Simulation summary

According to r2SCAN, palladium diffusing interstitially in GaSb (neutral) has a barrier to long-range migration in 3D of 0.35 eV. At the r2SCAN level, Cd2OTe (I-42d) shows a single-crystal elastic constant C11 of 75.6 GPa, a single-crystal elastic constant C12 of 59.2 GPa, a single-crystal elastic constant C13 of 62.1 GPa, a single-crystal elastic constant C33 of 79.3 GPa, a single-crystal elastic constant C44 of 27.5 GPa and a single-crystal elastic constant C66 of 14.5 GPa. According to HISS, the (1 1 0) surface of Zr₈C₃N₂ (C2/m, #12) (11.1 Å thick) has a density of electronic states g(E) within roughly 0.2 eV on either side of the Fermi level of 0.472 states/eV per atom. According to r²SCAN+rVV10, HfTaSe₄ (P2/m, #10) has a CIELAB lightness of 68, a color coordinate a* of 1, a CIELAB yellow-blue coordinate b* of 17 and a C*ab of 17. At the r2SCAN level, SrAg₄Bi (F4̄3m, #216) shows a reflectance at a wavelength of 450 nm of 53 %, a reflectance at a wavelength of 550 nm of 59 %, a reflectance at a wavelength of 633 nm of 61 % and a reflectance at a wavelength of 650 nm of 61 %. According to r2SCAN, the (10-10) surface of LuCuIn (P-62m) (18.9 Å film) has a mean nearest-neighbor separation of 2.767 Å, a film thickness t from the outermost nuclear positions of 17.54 Å and a minimum interatomic distance of 2.683 Å. According to r2SCAN, a neutral Al-on-Y antisite in YPd2Al (P63/mmc) (32-atom cell) has a density of electronic states g(E) within roughly 0.4 eV on either side of the Fermi level of 0.493 states/eV per atom. At the r2SCAN level, Sc₂Rh₅InB₂ (P4/mbm, #127) shows a principal EFG component Vzz at the Sc site of -1.29 ×10²¹ V/m², an asymmetry parameter η of the Sc EFG tensor of 0.68, a magnitude of e²qQ/h at the Sc site of 6.87 MHz, a Sc NQR frequency ν_NQR (highest line) of 1.40 MHz, a principal EFG component Vzz at the In site of 8.12 ×10²¹ V/m² and an asymmetry parameter η of the In EFG tensor of 0.00. At the r2SCAN level, Rb2C2O4 (Pbam) shows a hull distance of 29 meV atom⁻¹, a cohesive energy of 5.18 eV/atom and a mass density of 3.35 g cm⁻³. At the r2SCAN level, Cr₃Al (Fm3̄m, #225) shows a hull distance of 23 meV atom⁻¹, a cohesive energy of 3.62 eV/atom and a mass density of 5.62 g cm⁻³. According to HSE06+BSE, Ta2O5 (C2/m) (+2% biaxial strain in the (100) plane) has a lowest direct exciton binding energy of 0.719 eV, a lowest bright exciton energy of 3.579 eV and a refractive index at 589 nm including excitonic effects of 2.164. Measurements on unstrained Ta2O5 (phase not stated) find a refractive index of 2.24 (single crystal, at 514.5 nm). According to r2SCAN, La₁₃Gd₃O₂₄ (C2, #5) (300 K) has a phonon frequency below which 50% of the heat is carried for a grain size of 100 nm of 56 cm^-1 and a phonon frequency below which 90% of the heat is carried for a grain size of 100 nm of 124 cm^-1.